Simulation summary

Within r2SCAN + SOC, tetragonal ZrAg4Se4 (I-42m) is found to have a undoped conductivity over relaxation time (900 K) of 0.0020 ×10¹⁸ per Ω m s.
triclinic VKRb2F6 (P-1) was studied in r2SCAN+U, where its calculated band gap equals 1.85 eV.
Within r2SCAN, orthorhombic AlNi2Ba (Pmmn) is found to have an energy of formation of -0.28 eV per atom.
tetragonal Au3Mn2Mg (P4/mmm) was studied in HISS (remark: not the ground state), where its lowest optical phonon at the zone centre (negative if imaginary) equals 61.26 cm⁻¹.
monoclinic AlCs3O3 (P2_1/c) was studied in r2SCAN, where its bulk over shear modulus equals 2.53, its longitudinal sound speed equals 2.83 km/s, its transverse sound speed equals 1.44 km/s, its mean sound speed equals 1.62 km/s, its Debye temperature equals 167 K and its minimum lattice thermal conductivity equals 0.39 W/(m K).
the (001) tetragonal AgNaF4 surface (I4/mcm) (outermost layer a half layer of Ag, subsurface 2 F, from the bulk band edges) was studied in r2SCAN, where its surface electron affinity equals 7.23 eV.
tetragonal Os2DySi2 (I4/mmm) was studied in r2SCAN, where its elastic constant (C11) equals 302 GPa, its elastic constant (C12) equals 109 GPa, its elastic constant (C13) equals 133 GPa, its elastic constant (C33) equals 268 GPa, its elastic constant (C44) equals 90.9 GPa and its elastic constant (C66) equals 120 GPa.
tetragonal Ga4AgBa2Ge3 (P-4m2) was studied in r2SCAN, where its colour CIELAB (L*) equals 79, its colour CIELAB (a*) equals 2, its colour CIELAB (b*) equals -2 and its colour CIELAB (C*) equals 3.
Within r2SCAN, MgInGa6 (Pmm2) is found to have a states at the Fermi level of 0.35 per eV per atom.
orthorhombic lithium thioantimonate (Pmn2_1) was studied in r2SCAN, where its volume equals 21.9 Å³ per atom.
hexagonal Ti4HfSc (P-6) was studied in r2SCAN+SOC, where its density of states within about 0.4 eV of the Fermi level equals 0.996 states/eV per atom.
Within r2SCAN, B2 RuSc is found to have a superconducting gap of 0.023 meV, a London penetration depth of 30 nm, a coherence length of 4800 nm, a Sommerfeld coefficient with phonon enhancement of 4.6 mJ/(K² mol of formula units), a states of both spins at Fermi level of 0.71 per eV per atom and a plasma energy of 7.6 eV.
Within PBEsol, tetragonal Al4Ag2PtIr (P4mm) (uniaxial [100] strain of +1.5%) is found to have a volume of 15.0 Å³ per atom.
Within r2SCAN, FeSbS (P21/c) (at 300 K) is found to have a lattice thermal conductivity within one 100 nm grain (a) of 7.6 W/(m K), a lattice thermal conductivity within one 100 nm grain (b) of 7.5 W/(m K) and a lattice thermal conductivity within one 100 nm grain (c) of 7.8 W/(m K).
Within r2SCAN+rVV10, hexagonal SnFrAs (P6_3mc) is found to have a quadrupole coupling size (As) of 67.7 MHz and a highest NQR line (As) of 33.9 MHz.
orthorhombic NaMg2Se2O7H (Pnma) was studied in r2SCAN, where its elastic constant (C44) equals 24.4 GPa, its elastic constant (C55) equals 36.3 GPa and its elastic constant (C66) equals 10.7 GPa.
Within r2SCAN+rVV10, amorphous In14.3Sn11.1Si10.4O64.3 (remark: a learned potential made the glass) is found to have a density of 5.543 g/cm³, a Young's modulus of 108.611 GPa, a mean coordination of the cations of 5.251, a mean bond length of 2.008 Å and a formation energy of -2.121 eV/atom.
Antimony on the bismuth site in triclinic Bi3SbO7 (P-1) (2i Wyckoff site with reduced coordinates (0.26, 0.5, 0.88)) was studied in r2SCAN with HSE06 band edges (remark: further charges may be stable), where its transition level above valence band (+2/0) equals 1.18 eV and its transition level below conduction band (+2/0) equals 2.35 eV.
Within PBEsol, monoclinic MoTaB2 (C2) is found to have a volume of 10.6 Å³ per atom.
MnFeSi (Pnma) was studied in r2SCAN, where its field gradient Vzz (Mn) equals 2.05 ×10²¹ V/m², its field gradient's asymmetry (Mn) equals 0.50, its quadrupole coupling size (Mn) equals 16.4 MHz, its highest NQR line (Mn) equals 4.70 MHz, its field gradient Vzz (Fe) equals -2.30 ×10²¹ V/m² and its field gradient's asymmetry (Fe) equals 0.05.
monoclinic Ru4Ti3Ba2O18 (P2_1/c) was studied in r2SCAN, where its nearest neighbours (Ti–O) equals 1.84 Å, its nearest neighbours (Ru–O) equals 1.86 Å and its nearest neighbours (Ba–O) equals 2.79 Å.
Within r2SCAN, AgTi4S8 (C2/m) is found to have a permittivity at 633 nm (ε1) of 7.3 and a permittivity at 633 nm (ε2) of 8.3.
Within r2SCAN, rhombohedral RuAgO3 (R-3c) is found to have a mean spins with what they induce (Ru) of 2.47 μB.
rhombohedral SnP2Se6 (R3) was studied in r2SCAN+rVV10 and r2SCAN, where its strongest Raman line equals 154 cm-1, its strongest Raman line percent of area equals 53, its strongest Raman line efficiency equals 19000 ×10⁻⁹ per cm per sr, its total Raman efficiency equals 35000 ×10⁻⁹ per cm per sr and its mean electronic permittivity equals 8.24.